Simulation summary

rhombohedral Pa₂O₄S (space group R3̄m); r²SCAN; net moment 0.00 μB/formula unit
Mg8Hg3PdS12 (space group P1); r²SCAN; total magnetic moment 0.00 μB/formula unit
hexagonal KGa₂Mo₆N₉ (potassium gallium molybdenum nitride) (space group P6̄); r²SCAN; net magnetic moment 0.00 μB/formula unit
tetragonal ZrBi₂ intermetallic (space group I4/mcm); r²SCAN; net magnetic moment 0.00 μB/formula unit
monoclinic Y₆CoPt₂ intermetallic (space group P2₁/c); r²SCAN; total spin moment 0.00 μB per formula unit
tetragonal TcO₃ (technetium trioxide) (space group P4/nmm); r²SCAN; magnetic moment 0.00 μB per formula unit
Be5Se4S (space group P-4m2); r2SCAN+rVV10; magnetic moment 0.00 μB per formula unit
rhombohedral CsCo₃In₄ intermetallic (space group R3̄m); r2SCAN+rVV10 (remark: the magnetic order is undecided); magnetic moment per formula unit 4.62 μB
tetragonal CoPt₃Fe₁₂ intermetallic (space group P4/mmm); GGA-PBEsol (remark: another spin order may be lower); magnetic moment 35.53 μB/formula unit
triclinic GaNb₂O₅ (gallium niobium oxide) (space group P1̄); r²SCAN (remark: the magnetic order is undecided); net magnetic moment 0.99 μB/formula unit
SrB4O7 (space group Pmn21); HSE; net magnetic moment 0.00 μB/formula unit
hexagonal U₂Mn intermetallic (space group P6/mmm); r²SCAN; total spin moment per formula unit 1.84 μB
tetragonal Ag₂CuTaTe₄ (silver copper tantalum telluride) (space group P4̄2m); r2SCAN+rVV10; M_tot 0.00 μB per formula unit
MgCoF4 (space group Cmmm); GGA-PBEsol (remark: another spin order may be lower); total magnetic moment 3.0 μB per formula unit
cubic ReTeSe (space group F4̄3m); r2SCAN+rVV10; net moment m per formula unit 0.00 μ_B
orthorhombic Na₄P₂Se₆ (space group Cmce); r2SCAN+rVV10; magnetic moment per formula unit 0.00 μB
Ag3GaI6 (space group C2); r²SCAN; net moment m per formula unit 0.00 μ_B
InN (space group F-43m); r²SCAN; magnetic moment per formula unit 0.00 μB
P2I2Br2 (space group P-1); rev-vdW-DF2; total spin moment per formula unit 0.00 μB
orthorhombic UCoB₄ (uranium cobalt boride) (space group Pbam); r²SCAN; total spin moment 0.00 μB per formula unit
monoclinic Y₂In₃UTe₆ (yttrium indium uranium telluride) (space group C2/m); r2SCAN+rVV10; total magnetic moment 0.00 μB per formula unit
orthorhombic Hf₂CoNi₃Si₄ (hafnium cobalt nickel silicide) (space group C222); GGA-PBE (remark: another spin order may be lower); total spin moment 0.95 μB per formula unit
NiAs-type chromium antimonide (space group P6₃/mmc); AM05 (remark: other calculations of this phase find no net moment); magnetic moment 2.76 μB/formula unit
monoclinic NbVSe₄ (niobium vanadium selenide) (space group Pm); r²SCAN (remark: another spin order may be lower); magnetic moment 1.97 μB/formula unit
triclinic Sr₃Pb₄Cu₂S₈ (strontium lead copper sulfide) (space group P1̄); r²SCAN; magnetic moment 0.00 μB per formula unit
cubic Tb₃Al intermetallic (space group Pm3̄m); r²SCAN (remark: 4f moments left out; the magnetic order is undecided); magnetic moment 0.8 μB per formula unit
monoclinic Co₂Ag₂Cu intermetallic (space group C2/m); optPBE-vdW (remark: another spin order may be lower); magnetic moment 3.18 μB per formula unit
Li2CoSiO4 (space group Pmn21); r2SCAN+U; total spin moment per formula unit 0.00 μB
orthorhombic MgV₂O₅ (magnesium vanadium oxide) (space group Cmcm); r2SCAN+U; net moment 0.00 μB/formula unit
monoclinic Mn₃Au₁₁ intermetallic (space group C2/m); MS-PBEl (remark: other calculations of this phase find no net moment); total magnetic moment 12.93 μB per formula unit
CaFe₄As₁₂ skutterudite; r²SCAN; total spin moment per formula unit 0.00 μB
Eu3Ga8 (space group Immm); r²SCAN; net magnetic moment 21.03 μB per formula unit